DFT results

According to SOGGA, Al$_9$CoRuTa (R3) (remark: another spin order may be lower) has a total magnetic moment of 1.52 μB per formula unit.
At the r²SCAN level, ErNi4As2 (P42/mnm) (remark: 4f moments left out) shows a total spin moment of 0.00 μB per formula unit.
According to BEEF-vdW, PdRhCo3 (Cmmm) (remark: another spin order may be lower) has a M$_{tot}$ per f.u. of 6.25 Bohr magnetons.
At the r2SCAN+rVV10 level, half-Heusler PtScSb (F$\bar{4}$3m) shows a magnetic moment of 0.00 μB per formula unit.
According to r²SCAN, Ni$_2$Cu$_2$KS$_3$ (P4mm) (remark: the magnetic order is undecided) has a total magnetic moment per formula unit of 0.00 μB.
According to r2SCAN+rVV10, Ag2HfTe3 (C2/m) has a magnetic moment of 0.00 μB per formula unit.
At the r2SCAN+D4 level, 2H-tungsten telluride (P6$_3$/mmc) shows a net magnetic moment of 0.00 μB/formula unit.
At the r²SCAN level, Cs2TiW3O12 (R-3m) shows a magnetic moment of 0.00 μB per formula unit.
According to r²SCAN, Na8Li(CN2)3(N3)3 (Pm-3m) has a magnetic moment of 0.00 μB/formula unit.
According to r2SCAN+rVV10, CoNi3Cu2 (P4mm) (remark: another spin order may be lower) has a magnetic moment per formula unit of 3.8 μB.
According to r²SCAN, ZnBaBr$_4$ (P$\bar{4}$2$_1$c) has a magnetic moment of 0.00 μB/formula unit.
At the PBE level, InMn$_3$N (Pm$\bar{3}$m) shows a magnetic moment of 3.49 μB per formula unit.
At the r²SCAN level, Y3Au4Al7 (C2/m) shows a total magnetic moment of 0.00 μB per formula unit.
According to LDA, PdFe$_7$ (I4/mmm) (remark: another spin order may be lower) has a magnetic moment per formula unit of 16.07 μB.
At the r²SCAN level, Al$_8$Cu$_4$Ho (I4/mmm) (remark: 4f moments left out) shows a net magnetic moment of 0.00 μB/formula unit.
At the r²SCAN level, PdRh$_2$Mg$_3$YGd$_2$ (Amm2) shows a magnetic moment of 0.00 μB/formula unit.